{"compound": "Ag4I3Br", "space_group": "I-42m", "method": "r2SCAN+rVV10", "C_V,m at 50 K [J/(mol K)]": 128.0, "C_V,m at 100 K [J/(mol K)]": 174.4, "C_V,m at 200 K [J/(mol K)]": 192.8, "C_V,m at 298 K [J/(mol K)]": 196.0, "C_V,m at 600 K [J/(mol K)]": 198.4, "C_V,m at 1000 K [J/(mol K)]": 199.2}
{"compound": "Ca4Au3Sb", "space_group": "I4/mmm", "method": "r²SCAN", "ΔE_hull [meV per atom]": 60, "cohesive energy (E_coh) [eV/atom]": 3.55, "DOS at the Fermi level [per eV per atom]": 0.44, "unenhanced Sommerfeld coefficient γ [mJ/(mol K²)]": 8.40, "crystallographic density D_x [g/cm^3]": 7.31, "energy of formation including the spin-orbit interaction [eV/atom]": -0.901}
{"compound": "In2CoNiSb2 (11-20) surface", "space_group": "R3m", "system": "4.3 Å thick film", "method": "PBEsol+DMFT", "electronic specific heat coefficient [mJ/(mol K²)]": 18.630}
{"compound": "PbB4O7", "space_group": "Pmn21", "method": "r²SCAN", "C_V,m at 50 K [J/(mol K)]": 20, "C_V,m at 100 K [J/(mol K)]": 46, "C_V,m at 200 K [J/(mol K)]": 103, "C_V,m at 298 K [J/(mol K)]": 155, "C_V,m at 600 K [J/(mol K)]": 241, "C_V,m at 1000 K [J/(mol K)]": 275, "measured": "heat capacity = 168 J/(mol K) (298 K)"}
{"compound": "HfNbSi", "space_group": "Ima2", "method": "PBEsol+DMFT", "electronic specific heat coefficient [mJ/(mol K²)]": 4.647}
{"compound": "RuPt", "space_group": "R-3m", "method": "r²SCAN", "ΔE_hull [meV per atom]": 26, "cohesive energy (E_coh) [eV/atom]": 6.00, "DOS at the Fermi level [per eV per atom]": 0.86, "unenhanced Sommerfeld coefficient γ [mJ/(mol K²)]": 4.08, "crystallographic density D_x [g/cm^3]": 17.02, "energy of formation including the spin-orbit interaction [eV/atom]": -0.003}
{"compound": "Ti3As", "space_group": "P42/n", "method": "r²SCAN", "ΔE_hull [meV per atom]": 0.0, "cohesive energy (E_coh) [eV/atom]": 4.97, "DOS at the Fermi level [per eV per atom]": 0.60, "unenhanced Sommerfeld coefficient γ [mJ/(mol K²)]": 5.60, "crystallographic density D_x [g/cm^3]": 5.53}
{"compound": "L12 CoPt3", "system": "-0.75% uniaxial strain parallel to [110]", "method": "PBEsol+DMFT", "electronic specific heat coefficient [mJ/(mol K²)]": 87.20}
{"compound": "La2Pd3GaSi4", "space_group": "P-4m2", "method": "r²SCAN", "ΔE_hull [meV per atom]": 15, "cohesive energy (E_coh) [eV/atom]": 5.03, "DOS at the Fermi level [per eV per atom]": 0.33, "unenhanced Sommerfeld coefficient γ [mJ/(mol K²)]": 7.8, "crystallographic density D_x [g/cm^3]": 7.01}
{"compound": "CaLaY2Ru", "space_group": "P4/mmm", "method": "r²SCAN", "ΔE_hull [meV per atom]": 75, "cohesive energy (E_coh) [eV/atom]": 4.27, "DOS at the Fermi level [per eV per atom]": 0.75, "unenhanced Sommerfeld coefficient γ [mJ/(mol K²)]": 8.85, "crystallographic density D_x [g/cm^3]": 4.52}
{"compound": "NiCu2Al6", "space_group": "Immm", "method": "r²SCAN", "ΔE_hull [meV per atom]": 23, "cohesive energy (E_coh) [eV/atom]": 4.08, "DOS at the Fermi level [per eV per atom]": 0.33, "unenhanced Sommerfeld coefficient γ [mJ/(mol K²)]": 6.93, "crystallographic density D_x [g/cm^3]": 4.14}
{"compound": "SrPd3As2", "space_group": "C2/m", "method": "r²SCAN", "ΔE_hull [meV per atom]": 0.0, "cohesive energy (E_coh) [eV/atom]": 4.09, "DOS at the Fermi level [per eV per atom]": 0.44, "unenhanced Sommerfeld coefficient γ [mJ/(mol K²)]": 6.18, "crystallographic density D_x [g/cm^3]": 8.18}
{"compound": "V3Co2BeN", "space_group": "Fd-3m", "method": "a learned potential, quasi-harmonic to first order, at constant pressure, without any electrons' part, on a structure that the potential relaxed and DFT didn't", "heat capacity at constant pressure at 300 K by a learned potential [J/(mol K)]": 144.9}
{"compound": "Ca2Rh5ZnB2", "space_group": "P4/mbm", "method": "r²SCAN", "ΔE_hull [meV per atom]": 13, "cohesive energy (E_coh) [eV/atom]": 5.12, "DOS at the Fermi level [per eV per atom]": 0.33, "unenhanced Sommerfeld coefficient γ [mJ/(mol K²)]": 7.7, "crystallographic density D_x [g/cm^3]": 8.18}
{"compound": "NbAg4", "space_group": "I4/m", "system": "-2% biaxial strain parallel to (001)", "method": "PBEsol+DMFT", "electronic specific heat coefficient [mJ/(mol K²)]": 15.185}
{"compound": "GeNb2O6", "space_group": "Cc", "method": "r²SCAN", "vibrational contribution to the entropy at 50 K [J/(mol K)]": 9.9, "vibrational contribution to the entropy at 100 K [J/(mol K)]": 40.5, "vibrational contribution to the entropy at 200 K [J/(mol K)]": 113.4, "vibrational contribution to the entropy at 298 K [J/(mol K)]": 175.5, "vibrational contribution to the entropy at 600 K [J/(mol K)]": 310.5, "vibrational contribution to the entropy at 1000 K [J/(mol K)]": 419.4}
{"compound": "CaCu3Mn2Ru2O12", "space_group": "C2/m", "method": "r2SCAN+U", "ΔE_hull [meV per atom]": 16, "DOS at the Fermi level [per eV per atom]": 0.14, "unenhanced Sommerfeld coefficient γ [mJ/(mol K²)]": 6.8, "crystallographic density D_x [g/cm^3]": 6.06}
{"compound": "Na2ZnSiO4", "space_group": "Pna21", "method": "r²SCAN", "C_V,m at 50 K [J/(mol K)]": 27.2, "C_V,m at 100 K [J/(mol K)]": 68.0, "C_V,m at 200 K [J/(mol K)]": 120.0, "C_V,m at 298 K [J/(mol K)]": 148.0, "C_V,m at 600 K [J/(mol K)]": 181.6, "C_V,m at 1000 K [J/(mol K)]": 192.0}
{"compound": "amorphous germanium-antimony-tellurium-selenium (25 at.% Ge, 17 at.% Sb, 14 at.% Te and 44 at.% Se)", "method": "r2SCAN+rVV10", "remark": "a learned potential made the glass", "S_vib(300 K) [k_B per atom]": 5.22, "ZPVE [meV per atom]": 23.8}
{"compound": "Ni3Cu", "space_group": "P4/mmm", "method": "PBEsol+DMFT", "electronic specific heat coefficient [mJ/(mol K²)]": 67.04}
{"compound": "LaRh2Ga2", "space_group": "P4/nmm", "method": "r²SCAN", "ΔE_hull [meV per atom]": 12, "cohesive energy (E_coh) [eV/atom]": 4.99, "DOS at the Fermi level [per eV per atom]": 0.46, "unenhanced Sommerfeld coefficient γ [mJ/(mol K²)]": 5.40, "crystallographic density D_x [g/cm^3]": 8.54}
{"compound": "K3Pt2O4", "space_group": "Cmcm", "method": "r²SCAN", "vibrational contribution to the entropy at 50 K [J/(mol K)]": 30.6, "vibrational contribution to the entropy at 100 K [J/(mol K)]": 90.0, "vibrational contribution to the entropy at 200 K [J/(mol K)]": 186.3, "vibrational contribution to the entropy at 298 K [J/(mol K)]": 258.3, "vibrational contribution to the entropy at 600 K [J/(mol K)]": 401.4, "vibrational contribution to the entropy at 1000 K [J/(mol K)]": 512.1}
{"compound": "Ba2MgAu4Al3", "space_group": "P-4m2", "method": "r²SCAN", "ΔE_hull [meV per atom]": 43, "cohesive energy (E_coh) [eV/atom]": 3.66, "DOS at the Fermi level [per eV per atom]": 0.70, "unenhanced Sommerfeld coefficient γ [mJ/(mol K²)]": 16.4, "crystallographic density D_x [g/cm^3]": 8.33, "energy of formation including the spin-orbit interaction [eV/atom]": -0.657}
{"compound": "Zr3NbAl2C2", "space_group": "P-3m1", "method": "PBEsol+DMFT", "electronic specific heat coefficient [mJ/(mol K²)]": 4.600}